| crystal | space group | case | method | remark | enthalpy of solution from the pure element [eV] |
|---|---|---|---|---|---|
| HfTiN2 | P4/mmm | dilute Cu solute | r2SCAN | it replaces Ti; with a chemical potential of -2.13 eV for the replaced atom | 1.39 |
| NbP | I41md, tetragonal | copper dissolved at low concentration | r2SCAN | it replaces Nb; with a chemical potential of -2.11 eV for the replaced atom | 2.00 |
| SrCo2Ge2 | I4/mmm, tetragonal | antimony dissolved at low concentration | r2SCAN | it replaces Ge; with a chemical potential of -0.37 eV for the replaced atom | -0.27 |